Calculated properties

## stannite Cu2HgSiTe4 (I-42m), holes
HSE06 with spin–orbit coupling results
thermopower S with 1e+18 carriers/cm³ at 900 K: 144 μV K⁻¹
thermopower S with 1e+19 carriers/cm³ at 900 K: 384 μV K⁻¹
thermopower S with 1e+20 carriers/cm³ at 900 K: 212 μV K⁻¹
thermopower S with 1e+21 carriers/cm³ at 900 K: 91 μV K⁻¹

## NaIO2F2 (Cmcm), holes
HSE06 with spin–orbit coupling results
thermopower S with 1e+18 carriers/cm³ at 900 K: 860 μV K⁻¹
thermopower S with 1e+19 carriers/cm³ at 900 K: 661 μV K⁻¹
thermopower S with 1e+20 carriers/cm³ at 900 K: 463 μV K⁻¹
thermopower S with 1e+21 carriers/cm³ at 900 K: 262 μV K⁻¹

## BaAg$_2$Hg$_2$O$_4$ (P4/nbm, tetragonal), valence-band holes
r²SCAN with spin–orbit coupling results
thermopower S with 1e+18 carriers/cm³ at 900 K: 718 μV K⁻¹
thermopower S with 1e+19 carriers/cm³ at 900 K: 521 μV K⁻¹
thermopower S with 1e+20 carriers/cm³ at 900 K: 326 μV K⁻¹
thermopower S with 1e+21 carriers/cm³ at 900 K: 149 μV K⁻¹

## Sr$_2$InGaO$_5$ (Cmc2$_1$, orthorhombic), conduction-band electrons
HSE06 with spin–orbit coupling results
thermopower S with 1e+18 carriers/cm³ at 900 K: -495 μV K⁻¹
thermopower S with 1e+19 carriers/cm³ at 900 K: -299 μV K⁻¹
thermopower S with 1e+20 carriers/cm³ at 900 K: -127 μV K⁻¹

## In2SiS3 (P-1), electrons
HSE06 with spin–orbit coupling results
thermopower S with 1e+18 carriers/cm³ at 900 K: -599 μV K⁻¹
thermopower S with 1e+19 carriers/cm³ at 900 K: -448 μV K⁻¹
thermopower S with 1e+20 carriers/cm³ at 900 K: -255 μV K⁻¹
thermopower S with 1e+21 carriers/cm³ at 900 K: -96 μV K⁻¹

## ordered SbTe$_{0.5}$S$_{2.5}$ (Cmcm, orthorhombic), conduction-band electrons
HSE06 with spin–orbit coupling results
thermopower S with 1e+18 carriers/cm³ at 900 K: -326 μV K⁻¹
thermopower S with 1e+19 carriers/cm³ at 900 K: -364 μV K⁻¹
thermopower S with 1e+20 carriers/cm³ at 900 K: -197 μV K⁻¹
thermopower S with 1e+21 carriers/cm³ at 900 K: -18 μV K⁻¹

## YAgMo$_2$O$_8$ (C2/m, monoclinic), conduction-band electrons
HSE06 with spin–orbit coupling results
thermopower S with 1e+18 carriers/cm³ at 900 K: -786 μV K⁻¹
thermopower S with 1e+19 carriers/cm³ at 900 K: -588 μV K⁻¹
thermopower S with 1e+20 carriers/cm³ at 900 K: -390 μV K⁻¹
thermopower S with 1e+21 carriers/cm³ at 900 K: -195 μV K⁻¹

## BaIn$_2$P$_2$ (P2$_1$/m, monoclinic), conduction-band electrons
r²SCAN with spin–orbit coupling results
remark: The undoped crystal's own electrons and holes change the coefficient by 10 μV/K or more up to 10¹⁸ per cm³ at 900 K, and the second set's often at heavier doping and lower temperature too. Those values hang on the gap, and on giving electrons and holes the same relaxation time. r2SCAN usually makes a gap too narrow. HSE06 gives these bands a gap of 0.96 eV
thermopower S with 1e+18 carriers/cm³ at 900 K: -338 μV K⁻¹
thermopower S with 1e+19 carriers/cm³ at 900 K: -342 μV K⁻¹
thermopower S with 1e+20 carriers/cm³ at 900 K: -163 μV K⁻¹
thermopower S with 1e+21 carriers/cm³ at 900 K: -66 μV K⁻¹

## AgCuAl$_2$Se$_4$ (I$\bar{4}$2m, tetragonal), conduction-band electrons
r²SCAN with spin–orbit coupling results
thermopower S with 1e+18 carriers/cm³ at 900 K: -410 μV K⁻¹
thermopower S with 1e+19 carriers/cm³ at 900 K: -222 μV K⁻¹
thermopower S with 1e+20 carriers/cm³ at 900 K: -83 μV K⁻¹

## La$_2$AgP$_2$O (C2/m, monoclinic), conduction-band electrons
r²SCAN with spin–orbit coupling results
remark: The undoped crystal's own electrons and holes change the coefficient by 10 μV/K or more up to 10¹⁹ per cm³ at 600 K and up to 10²⁰ at 900 K, and the second set's often at heavier doping and lower temperature too. Those values, of which some even have their sign reversed, hang on the gap, and on giving electrons and holes the same relaxation time. r2SCAN usually makes a gap too narrow. HSE06 gives these bands a gap of 0.57 eV
thermopower S with 1e+18 carriers/cm³ at 900 K: 12 μV K⁻¹
thermopower S with 1e+19 carriers/cm³ at 900 K: -77 μV K⁻¹
thermopower S with 1e+20 carriers/cm³ at 900 K: -212 μV K⁻¹
thermopower S with 1e+21 carriers/cm³ at 900 K: -80 μV K⁻¹

## paraelectric LiNbO$_3$, valence-band holes
r²SCAN with spin–orbit coupling results
thermopower S with 1e+18 carriers/cm³ at 900 K: 911 μV K⁻¹
thermopower S with 1e+19 carriers/cm³ at 900 K: 713 μV K⁻¹
thermopower S with 1e+20 carriers/cm³ at 900 K: 515 μV K⁻¹
thermopower S with 1e+21 carriers/cm³ at 900 K: 320 μV K⁻¹

## ZnInGaO4 (Cmcm), electrons
r²SCAN with spin–orbit coupling results
thermopower S with 1e+18 carriers/cm³ at 900 K: -445 μV K⁻¹
thermopower S with 1e+19 carriers/cm³ at 900 K: -252 μV K⁻¹
thermopower S with 1e+20 carriers/cm³ at 900 K: -95 μV K⁻¹

## SmNbO4 (C2/c), holes
hybrid DFT (HSE06) results
thermopower S with 1e+18 carriers/cm³ at 900 K: 806 μV K⁻¹
thermopower S with 1e+19 carriers/cm³ at 900 K: 608 μV K⁻¹
thermopower S with 1e+20 carriers/cm³ at 900 K: 411 μV K⁻¹
thermopower S with 1e+21 carriers/cm³ at 900 K: 222 μV K⁻¹

## ZnIn$_2$SnAs$_4$ (I$\bar{4}$2m, tetragonal), valence-band holes
HSE06 with spin–orbit coupling results
thermopower S with 1e+18 carriers/cm³ at 900 K: 106 μV K⁻¹
thermopower S with 1e+19 carriers/cm³ at 900 K: 408 μV K⁻¹
thermopower S with 1e+20 carriers/cm³ at 900 K: 237 μV K⁻¹
thermopower S with 1e+21 carriers/cm³ at 900 K: 102 μV K⁻¹

## Mo3Se4S2 (P3m1), holes
r²SCAN with spin–orbit coupling results
remark: The undoped crystal's own electrons and holes change the coefficient by 10 μV/K or more up to 10¹⁸ per cm³ at 600 K and up to 10¹⁹ at 900 K, and the second set's often at heavier doping and lower temperature too. Those values, of which some even have their sign reversed, hang on the gap, and on giving electrons and holes the same relaxation time. r2SCAN usually makes a gap too narrow. HSE06 gives these bands a gap of 0.83 eV
thermopower S with 1e+18 carriers/cm³ at 900 K: -64 μV K⁻¹
thermopower S with 1e+19 carriers/cm³ at 900 K: 217 μV K⁻¹
thermopower S with 1e+20 carriers/cm³ at 900 K: 299 μV K⁻¹
thermopower S with 1e+21 carriers/cm³ at 900 K: 138 μV K⁻¹

## Ca$_3$GeO (Pnma, orthorhombic), conduction-band electrons
r²SCAN with spin–orbit coupling results
remark: The undoped crystal's own electrons and holes change the coefficient by 10 μV/K or more up to 10¹⁸ per cm³ at 600 K and up to 10¹⁹ at 900 K, and the second set's often at heavier doping and lower temperature too. Those values hang on the gap, and on giving electrons and holes the same relaxation time. r2SCAN usually makes a gap too narrow. HSE06 gives these bands a gap of 0.65 eV
thermopower S with 1e+18 carriers/cm³ at 900 K: -25 μV K⁻¹
thermopower S with 1e+19 carriers/cm³ at 900 K: -258 μV K⁻¹
thermopower S with 1e+20 carriers/cm³ at 900 K: -166 μV K⁻¹
thermopower S with 1e+21 carriers/cm³ at 900 K: -62 μV K⁻¹

## ordered Hg$_{0.5}$Cd$_{0.5}$Te$_{0.5}$S$_{0.5}$ (R3m, rhombohedral), valence-band holes
r²SCAN with spin–orbit coupling results
remark: The undoped crystal's own electrons and holes change the coefficient by 10 μV/K or more up to 10¹⁹ per cm³ at 300 K, up to 10¹⁹ at 600 K and up to 10²⁰ at 900 K, and the second set's often at heavier doping and lower temperature too. Those values, of which some even have their sign reversed, hang on the gap, and on giving electrons and holes the same relaxation time. r2SCAN can close a real gap. HSE06 gives these bands a gap of 0.04 eV
thermopower S with 1e+18 carriers/cm³ at 900 K: -17 μV K⁻¹
thermopower S with 1e+19 carriers/cm³ at 900 K: 13 μV K⁻¹
thermopower S with 1e+20 carriers/cm³ at 900 K: 127 μV K⁻¹
thermopower S with 1e+21 carriers/cm³ at 900 K: 70 μV K⁻¹

## Li$_4$P$_4$O$_8$N$_4$H$_4$·4H$_2$O (P$\bar{1}$, triclinic), valence-band holes
HSE06 with spin–orbit coupling results
remark: The holes are so heavy that they may hop rather than move in bands, which the calculation assumes
thermopower S with 1e+18 carriers/cm³ at 900 K: 749 μV K⁻¹
thermopower S with 1e+19 carriers/cm³ at 900 K: 551 μV K⁻¹
thermopower S with 1e+20 carriers/cm³ at 900 K: 351 μV K⁻¹
thermopower S with 1e+21 carriers/cm³ at 900 K: 138 μV K⁻¹

## ordered GaAs$_{0.875}$P$_{0.125}$ (F$\bar{4}$3m, cubic), conduction-band electrons
HSE06 with spin–orbit coupling results
thermopower S with 1e+18 carriers/cm³ at 900 K: -425 μV K⁻¹
thermopower S with 1e+19 carriers/cm³ at 900 K: -271 μV K⁻¹
thermopower S with 1e+20 carriers/cm³ at 900 K: -197 μV K⁻¹

## IrSbTe (P2$_1$3, cubic), valence-band holes
HSE06 with spin–orbit coupling results
thermopower S with 1e+18 carriers/cm³ at 900 K: 713 μV K⁻¹
thermopower S with 1e+19 carriers/cm³ at 900 K: 521 μV K⁻¹
thermopower S with 1e+20 carriers/cm³ at 900 K: 325 μV K⁻¹
thermopower S with 1e+21 carriers/cm³ at 900 K: 140 μV K⁻¹

## SrMgP$_2$O$_7$ (P2$_1$/c, monoclinic), conduction-band electrons
r²SCAN with spin–orbit coupling results
thermopower S with 1e+18 carriers/cm³ at 900 K: -544 μV K⁻¹
thermopower S with 1e+19 carriers/cm³ at 900 K: -347 μV K⁻¹
thermopower S with 1e+20 carriers/cm³ at 900 K: -162 μV K⁻¹

## Al$_5$C$_3$N (P6$_3$mc, hexagonal), conduction-band electrons
HSE06 with spin–orbit coupling results
thermopower S with 1e+18 carriers/cm³ at 900 K: -628 μV K⁻¹
thermopower S with 1e+19 carriers/cm³ at 900 K: -430 μV K⁻¹
thermopower S with 1e+20 carriers/cm³ at 900 K: -238 μV K⁻¹
thermopower S with 1e+21 carriers/cm³ at 900 K: -73 μV K⁻¹

## ordered BaSe$_{1.5}$S$_{0.5}$ (P1, triclinic), valence-band holes
HSE06 with spin–orbit coupling results
thermopower S with 1e+18 carriers/cm³ at 900 K: 706 μV K⁻¹
thermopower S with 1e+19 carriers/cm³ at 900 K: 509 μV K⁻¹
thermopower S with 1e+20 carriers/cm³ at 900 K: 312 μV K⁻¹
thermopower S with 1e+21 carriers/cm³ at 900 K: 137 μV K⁻¹

## Ca2ZnAsN (P21/m), holes
HSE06 with spin–orbit coupling results
thermopower S with 1e+18 carriers/cm³ at 900 K: 574 μV K⁻¹
thermopower S with 1e+19 carriers/cm³ at 900 K: 378 μV K⁻¹
thermopower S with 1e+20 carriers/cm³ at 900 K: 195 μV K⁻¹
thermopower S with 1e+21 carriers/cm³ at 900 K: 61 μV K⁻¹